Calculated properties

nickel copper oxide (NiCu2O4) (I4_1/a)
functional: DFT (LDA)
unit cell volume: 253.0 Å³
number of formula units Z: 4

Cu4S3Se (P-4m2)
functional: DFT-PBEsol
conventional cell volume: 140.3 Å³
number of formula units Z: 1
volume per atom: 17.54 Å³

cesium sodium copper sulfide (CsNa2CuS2) (I4/mmm)
functional: DFT-r2SCAN
volume of the unit cell: 333.3 Å³
number of formula units Z: 2

FeB-type hafnium monosilicide
functional: MS2
unit cell volume (8 atoms): 133.5 Å³

Ti3MoCo4 intermetallic (R-3m)
functional: EAM (force field)
unit cell volume (hexagonal axes, Z = 3): 336.9 Å³

mercury cadmium sulfide (Hg4CdS5) (P3m1)
functional: r2SCAN+rVV10
unit-cell volume: 510.0 Å³
number of formula units Z: 2

MoWIr4Cd2 intermetallic (P4/mmm)
functional: DFT-r2SCAN
unit-cell volume: 126.4 Å³
number of formula units Z: 1

Ag2O3 (silver(III) oxide) (Fdd2)
functional: DFT-PBE
conventional cell volume (Z = 8): 530.0 Å³
volume per atom: 13.25 Å³

ThNaON (R-3m)
functional: DFT-r2SCAN
volume of the unit cell (hexagonal axes): 369.4 Å³
number of atoms in the cell: 24
volume per atom: 15.39 Å³

PbSnK4Se2Te2 (Pm)
functional: DFT-HSE06
unit cell volume: 409.5 Å³
number of atoms in the cell: 10

SnGeSiN4 (Imma)
functional: DFT-PBEsol
unit cell volume (Z = 4): 291.9 Å³

Co2PtNiSi4 (Pm)
functional: DFT-PBEsol
cell volume V (8 atoms): 99.09 Å³
volume per atom: 12.39 Å³

Au2Cs4SbAs (Amm2)
functional: DFT (LDA)
cell volume V: 557.7 Å³
number of formula units Z: 2

potassium manganese hafnium fluoride (K2Mn3HfF12) (R-3m)
functional: PBE+U
volume of the unit cell (hexagonal axes): 1006 Å³
number of atoms in the cell: 54

Cu2HN (R3m)
functional: PET-MAD-S 1.6 (machine-learned potential)
unit-cell volume (hexagonal axes): 113.5 Å³
number of formula units Z: 3

TiMo2VSi4 (Pmm2)
functional: PET-MAD-S 1.6 (machine-learned potential)
cell volume V (8 atoms): 112.6 Å³
volume per atom: 14.07 Å³

NbGe3 (Pm-3n)
functional: DFT-PBE
volume of the conventional unit cell (8 atoms): 138.8 Å³
volume per atom: 17.35 Å³

Ti3HfSi2Ge2 (Pm)
functional: DFT-PBEsol
volume of the conventional unit cell: 125.2 Å³
number of atoms in the cell: 8

AlNb2 intermetallic (P6_3/mmc)
functional: PW91
cell volume: 103.9 Å³
number of formula units Z: 2
volume per atom: 17.32 Å³

NbS (Pm-3m)
functional: DFT-HSE06
cell volume V: 109.6 Å³
number of formula units Z: 3
volume per atom: 18.27 Å³

In2SeBr4 (I4/mmm)
functional: B1WC
volume of the conventional unit cell (Z = 2): 461.3 Å³
volume per atom: 32.95 Å³

Cr3FeAl4 intermetallic (P4/mmm)
functional: mBEEF
remark: not the ground state
unit cell volume (8 atoms): 107.0 Å³

SiSbSe3 (R-3)
functional: HSE06+D3(BJ)
unit cell volume (hexagonal axes, 30 atoms): 741.5 Å³

barium yttrium oxide (BaY2O2) (I4/mmm)
functional: SevenNet-l3i5 (machine-learned potential)
remark: doubtful: it relaxed to a cell whose proportions differ from the given one's by over 8%
conventional cell volume: 279.7 Å³
number of formula units Z: 2